Simulation summary

[r2SCAN] Ge4 Mn3 Ni4 in Immm: unit-cell volume = 302.1 Å³, number of atoms in the cell = 22, volume per atom = 13.73 Å³
[PET-MAD-S 1.6 (machine-learned potential)] Br1 Cd1 Cl2 Rb1 in P4/mmm: unit-cell volume = 149.6 Å³, number of formula units Z = 1, volume per atom = 29.91 Å³
[MACE-MPA-0+D3(BJ) (machine-learned potential)] Mo4 S7 Se1 in Cm: unit-cell volume = 432.8 Å³, number of atoms in the cell = 24
[r²SCAN+rVV10] Cd[B(OH)4]2·2H2O in P2/c: unit-cell volume (Z = 2) = 380.5 Å³
[r²SCAN+SOC] Mo1 Ru3 in P63/mmc: unit-cell volume (8 atoms) = 111.8 Å³
[r2SCAN] GdMo2SiC in Cmcm: unit-cell volume (Z = 4) = 326.2 Å³, volume per atom = 16.31 Å³
[r2SCAN] Ti2Rh2In in P4/mbm: unit-cell volume = 162.7 Å³, number of atoms in the cell = 10
[PET-OMat-S (machine-learned potential)] ferroelectric NaNO2: unit-cell volume = 111.3 Å³, number of atoms in the cell = 8
[rigid-ion Morse (force field)] O9 Sr3 Ti2 Zr1 in P4/mmm: unit-cell volume (15 atoms) = 194.1 Å³
[PET-MAD-S 1.6 (machine-learned potential)] Cs1 F4 Rb1 in C2/m: unit-cell volume = 246.3 Å³, number of atoms in the cell = 12, volume per atom = 20.53 Å³
[PBE] WP2 in Cmc21: unit-cell volume (Z = 4) = 179.2 Å³
[r²SCAN+U+rVV10] Co3 Ni1 O8 in R-3m: unit-cell volume (hexagonal axes, 36 atoms) = 355.3 Å³
[EAM (force field)] TiCu in R-3m (remark: doubtful: it relaxed to a cell whose proportions differ from the given one's by over 8%): unit-cell volume (hexagonal axes, Z = 3) = 90.15 Å³
[MACE-MPA-0 (machine-learned potential)] Pb7 Si4 Sn1 in P1: unit-cell volume (12 atoms) = 375.0 Å³
[LDA] Co2 Sn2 Sr1 in I4/mmm: unit-cell volume (Z = 2) = 198.6 Å³
[r2SCAN] As1 Ca4 Sn1 in I4mm: unit-cell volume (Z = 2) = 356.8 Å³
[PET-OMAD-S (machine-learned potential)] C2 Ge3 Si3 in Cm: unit-cell volume (16 atoms) = 249.1 Å³
[PBE] HfZrO4 in I41/amd: unit-cell volume (24 atoms) = 265.3 Å³
[MACE-MPA-0 (machine-learned potential)] Co4 Mn1 Ni3 in P-4m2: unit-cell volume (8 atoms) = 89.54 Å³, volume per atom = 11.19 Å³
[PET-OMAD-S (machine-learned potential)] Mo2 P4 Ta1 Ti1 in Pmm2: unit-cell volume (Z = 1) = 116.6 Å³
[PBE+D3] Sn2Ge5Si in Aem2: unit-cell volume (32 atoms) = 847.6 Å³, volume per atom = 26.49 Å³
[PET-OMat-S (machine-learned potential)] Br2 Hf1 I4 Na2 in C2/m: unit-cell volume (18 atoms) = 751.5 Å³
[vdW-DF-cx] Se2 Sn1 Zn1 in P4mm: unit-cell volume = 100.1 Å³, number of atoms in the cell = 4, volume per atom = 25.04 Å³
[r²SCAN+rVV10] Nb3 S5 Se5 Sn2 in P3m1: unit-cell volume = 334.4 Å³, number of formula units Z = 1